monoclinic Sc3SiSe (P21/m); r2SCAN; G-modulus: 42.0 GPa; modulus of elasticity: 105 GPa; Poisson ratio (ν): 0.25; density ρ: 3.66 g/cc; bulk modulus −V(∂P/∂V): 70.7 GPa; elastic anisotropy index Aᵁ: 0.85
tetragonal Zr4CuAl2 (I4mm); r2SCAN; reflectance at 450 nm: 50 %; reflectance at 550 nm: 54 %; reflectance at 633 nm: 56 %; reflectance at 650 nm: 58 %
ZnSe–MgS heterointerface (substrate: GaAs(110)); HSE06+SOC; conduction band offset (second layer relative to the first layer): 0.597 eV; valence band offset (first layer relative to the second layer): 1.617 eV; computed band gap Eg of the first layer: 2.318 eV; computed band gap Eg of the second layer: 4.532 eV
hexagonal Y3PtZn3Ge2 (P-62m); r2SCAN; n(Ge 4s) per atom summed over filled states: 1.4; mean energy of the filled germanium 4s states measured from the Fermi level: -8.78 eV; n(Ge 4p) per atom summed over filled states: 3.5; mean energy of the filled germanium 4p states measured from the Fermi level: -2.48 eV
C6H2Cl4 (P21/c); r2SCAN+rVV10; n(C 2p) per atom summed over filled states: 2.9; n(H 1s) per atom summed over filled states: 0.7; H 1s-band center vs. VBM (occupied states): -5.68 eV; n(Cl 3p) per atom summed over filled states: 5.1; Cl 3p-band center vs. VBM (occupied states): -3.10 eV
orthorhombic Zr4Co (Ibam), (010)-oriented surface, 12.6 Å thick; PBEsol; electronic DOS in a window of about ±0.2 eV centered on the Fermi energy: 1.400 states/eV per atom
Nd5Co2O12 (C2/m); HSE06 (remark: 4f moments left out); magnetic moment: 0.0 Bohr magnetons per atom
monoclinic Ni3Sn4(20-1) on rhombohedral TlBiS2(0001); r2SCAN+rVV10; minimum interfacial distance: 2.52 Å
ZnVP2O7 (P-1); r2SCAN+U; magnitude of the V quadrupole coupling constant: 5.32 MHz; highest NQR transition frequency for V: 1.07 MHz
orthorhombic C2H3N3O5SZn2 (Pnma); r2SCAN+rVV10; ratio of bulk to shear moduli (K/G): 2.68; longitudinal sound velocity: 5.24 km/s; transverse elastic wave velocity vt: 2.62 km/s; Debye sound velocity vD: 2.94 km/s; TD: 399 K; minimum lattice contribution to the thermal conductivity: 1.2 W/m-K
tetragonal Co2Ni9Ga (P4/mmm); r2SCAN; intraband plasma frequency: 5.02 eV; rms Fermi velocity ⟨v_F²⟩^(1/2): 3.84 ×10⁵ m/s; ρλ: 9.91 ×10⁻¹⁶ Ω m²; minimum unscreened plasma frequency: 4.39 eV; maximum plasma frequency: 5.31 eV; product of resistivity and electron mean free path along the most favourable axis: 8.67 ×10⁻¹⁶ Ω m²
Mo2RuSe4 (P-1), Nb substituting for Mo (site 1 of 2), 1 in 8; r2SCAN; lattice parameter along the a axis: 6.710 Å; lattice constant b: 6.750 Å; unit cell dimension c: 6.807 Å; average of the 9 shortest interatomic distances from the doping site: 2.662 Å; relative change in volume per atom: 0.578 %
P61 In2Se3(10-10) on P4mm BaTiO3(110); r2SCAN+rVV10 with HSE06 band edges; valence band offset (film relative to the substrate): 1.86 eV; conduction band offset (film relative to the substrate): 0.445 eV
orthorhombic Hf6ZrTi (Amm2); r2SCAN; worst-axis ρ0λ: 16.3 ×10⁻¹⁶ Ω m²
orthorhombic ErAlGe (Cmcm); r2SCAN; reflectance at 450 nm: 53 %; reflectance at 550 nm: 51 %; reflectance at 633 nm: 56 %; reflectance at 650 nm: 56 %
monoclinic MnCoPt6Pd2Ni2 (Pm); MACE-MPA-0 (machine-learned potential); Hill shear modulus: 75.06 GPa; polycrystalline Young's modulus (Hill): 200.8 GPa; highest Γ-point phonon frequency of the simulation cell: 221.7 cm-1; polycrystalline Poisson's ratio ν (Hill average): 0.338; longitudinal wave velocity of the polycrystalline aggregate: 4.451 km/s; S-wave velocity of the polycrystalline material: 2.203 km/s